DFT (r2SCAN) predicts that NbV7C8 (space group P3m1, No. 156) has a reflectance at 589 nm of 37.65 %, a n(589 nm) of 2.800, an absorption index k at 589 nm of 1.877, a n(193 nm) of 2.221 and an absorption index k at 193 nm of 2.723. v2-sregTM gives HfTiRhAu3 (space group P4mm) a reflectance at 589 nm of 50.29 %, a n(589 nm) of 4.140, an absorption index k at 589 nm of 2.625, a n(193 nm) of 1.439 and an absorption index k at 193 nm of 2.366. DFT (PBEsol) gives SnGe3Se3Te (space group Amm2, No. 38) ((100) plane strained biaxially by +1%) a reflectance at 589 nm of 70.90 %, a n(589 nm) of 4.110, an absorption index k at 589 nm of 5.512, a n(193 nm) of 1.227, an absorption index k at 193 nm of 2.026 and a strong-absorption edge at α = 10 × 10⁴ cm⁻¹ of 0.812 eV. hybrid DFT (HSE06) predicts that Pb2YSbO6 (space group Fm-3m) has a reflectance at 589 nm of 14.85 %, a n(589 nm) of 2.254, an absorption index k at 589 nm of 0.000, a n(193 nm) of 2.461 and an absorption index k at 193 nm of 1.127. DFT (r2SCAN) predicts that In2Al2NAs3 (space group Cmmm) has a reflectance at 589 nm of 38.47 %, a n(589 nm) of 3.370, a n(193 nm) of 1.233 and an absorption index k at 193 nm of 2.373.